Calculated properties

At the r2SCAN+rVV10 level, C$_{17}$H$_{11}$NO (Pc) shows a conventional cell volume of 569.4 Å³ and a number of atoms in the cell of 60.
At the DFT (r2SCAN) level, dysprosium ferrite (R3c) shows a unit cell volume (hexagonal axes, 30 atoms) of 346.8 Å³.
At the DFT (PBEsol) level, NiPt$_{3}$La$_{3}$ (Imm2) shows a unit cell volume (Z = 2) of 317.8 Å³.
According to r2SCAN+rVV10, InYTe$_{2}$ (R$\bar{3}$m) has a unit cell volume (hexagonal axes, Z = 3) of 399.1 Å³.
At the MACE-MPA-0 (machine-learned potential) level, CrNaSe$_{2}$ (R$\bar{3}$m) shows a volume of the unit cell (hexagonal axes, Z = 3) of 255.2 Å³ and a volume per atom of 21.27 Å³.
At the PBE+D3(BJ) level, orthorhombic ZnSiN2 (Pna21) shows a volume of the unit cell of 165.8 Å³ and a number of formula units Z of 4.
According to HSE06+D3(BJ), C$_{10}$H$_{2}$I$_{2}$O$_{2}$S$_{2}$ (P2$_{1}$/c) has a unit-cell volume of 578.6 Å³ and a number of atoms in the cell of 36.
At the r2SCAN-L level, MnP-type tungsten monophosphide shows a conventional cell volume (Z = 4) of 118.2 Å³.
At the DFT (PBEsol) level, NbMo3Si3Ge (Pm) shows a cell volume of 120.4 Å³ and a number of atoms in the cell of 8.
At the DFT (PBEsol) level, In2O3 (Fdd2) shows a unit cell volume (40 atoms) of 490.1 Å³.
According to PET-OMAD-S (machine-learned potential), ZnPdY (Cmcm) has a volume of the unit cell of 226.3 Å³ and a number of atoms in the cell of 12.
According to DFT (PBE), VMnCuO$_{4}$ (Cmcm) has a unit cell volume (28 atoms) of 325.6 Å³.
At the DFT (PBEsol) level, CdPbTe$_{2}$ (Imma) shows a unit cell volume (32 atoms) of 965.2 Å³.
At the DFT (PBEsol) level, BiMgRaH (P3m1) shows a unit cell volume (4 atoms) of 108.6 Å³.
At the DFT (r2SCAN) level, Pt$_{5}$Mn$_{2}$Li (Cmmm) shows a unit cell volume (Z = 2) of 233.3 Å³ and a volume per atom of 14.58 Å³.
At the DFT (PBEsol) level, AlGaSb$_{2}$ (P$\bar{4}$m2) shows a conventional cell volume (4 atoms) of 115.8 Å³.
According to DFT (r2SCAN), NaHoSn2Se4 (Pbam) has a conventional cell volume of 429.4 Å³, a number of formula units Z of 2 and a volume per atom of 26.84 Å³.
At the DFT (r2SCAN) level, AlGa$_{3}$Y$_{2}$N$_{6}$ (Cm) shows a cell volume V of 315.0 Å³, a number of formula units Z of 2 and a volume per atom of 13.13 Å³.
According to r2SCAN+rVV10, CuIn2AsTe2 (I-4m2) has a cell volume V (Z = 2) of 351.1 Å³.
According to MACE-MPA-0 (machine-learned potential), Ga$_{2}$ZnNiLa (I$\bar{4}$m2) has a conventional cell volume of 189.8 Å³, a number of formula units Z of 2 and a volume per atom of 18.98 Å³.
At the optB88-vdW level, Al$_{3}$AsSeS$_{2}$ (Cm) shows a volume of the conventional unit cell of 303.4 Å³, a number of atoms in the cell of 14 and a volume per atom of 21.67 Å³.
At the DFT (r2SCAN) level, BiYSr$_{2}$Se$_{5}$ (P$\bar{1}$) shows a unit-cell volume of 567.5 Å³ and a number of formula units Z of 2.
At the MACE-MPA-0+D3(BJ) (machine-learned potential) level, normal spinel manganese gallium oxide shows a unit cell volume of 622.4 Å³ and a number of atoms in the cell of 56.
According to DFT (PBEsol), AgBa$_{2}$N (R3m) has a unit cell volume (hexagonal axes) of 333.5 Å³ and a number of atoms in the cell of 12.
At the DFT (PBE) level, Al2O3 (Pbcn) shows a unit cell volume of 171.4 Å³ and a number of atoms in the cell of 20.
According to N12, bismuth oxyselenide (I4/mmm) has a unit-cell volume of 182.9 Å³, a number of atoms in the cell of 10 and a volume per atom of 18.29 Å³.
At the DFT (r2SCAN) level, OsLuB$_{4}$ (Pbam) shows a unit cell volume (Z = 4) of 237.1 Å³ and a volume per atom of 9.880 Å³.
According to Stillinger-Weber (force field), Zn$_{4}$CdS$_{4}$Se (R3m) has a cell volume V (hexagonal axes) of 641.6 Å³, a number of formula units Z of 3 and a volume per atom of 21.39 Å³.
At the HSE12 level, niobium(II) sulfide (Cmcm) shows a cell volume of 121.5 Å³ and a number of atoms in the cell of 8.
At the hybrid DFT (HSE06) level, WSnCu$_{6}$Se$_{4}$S$_{4}$ (Imm2) shows a unit cell volume (32 atoms) of 692.2 Å³.
According to DFT (r2SCAN), VTa$_{5}$ (Cmcm) has a cell volume (24 atoms) of 423.4 Å³.
At the r2SCAN+rVV10 level, HfTiS4 (C2/m) shows a cell volume V of 250.4 Å³ and a number of atoms in the cell of 12.